Calculated properties

Crystal & Space group & Method & Colour CIELAB (L*) & Colour CIELAB (a*) & Colour CIELAB (b*) & Colour CIELAB (C*) \\
\hline
Y$_{2}$Pd$_{3}$ZnSi$_{4}$ & P-4m2, tetragonal & r²SCAN & 73 & -1 & -1 & 1 \\
HfCo5B2 & Immm & r²SCAN & 80 & 0.00 & 0.00 & 0.00 \\
Ca$_{2}$Ir$_{4}$PtB$_{4}$ & Fmmm, orthorhombic & r²SCAN & 77 & 1 & 7 & 7 \\
Na$_{2}$Pd$_{6}$P & Fm-3m, cubic & r²SCAN & 72 & 7 & 7 & 10 \\
La$_{2}$Sc$_{4}$Si$_{3}$O$_{2}$ & I4/mmm, tetragonal & r²SCAN & 71 & -1 & 2 & 2 \\
Y$_{2}$ScCu$_{3}$ & P4/mmm, tetragonal & r²SCAN & 70 & 2 & 9 & 9 \\
Sc$_{2}$NbNi$_{9}$ & P4/mmm, tetragonal & r²SCAN & 83 & 0.00 & 0.00 & 0.00 \\
Cu$_{2}$F$_{3}$ & Imm2, orthorhombic & r2SCAN+U & 33 & 10 & 11 & 15 \\
La2Ni7Al3 & P2/m & r²SCAN & 80 & 0.00 & 7 & 7 \\
Cu3GaTe4 & R3m & r2SCAN+rVV10 & 49 & 12 & -9 & 15 \\
Sr$_{2}$AgAu$_{2}$ & Immm, orthorhombic & r²SCAN & 81 & 0.00 & 8 & 8 \\
Fe5Ni2Ir & I4/mmm & r²SCAN & 79 & 0.00 & 4 & 4 \\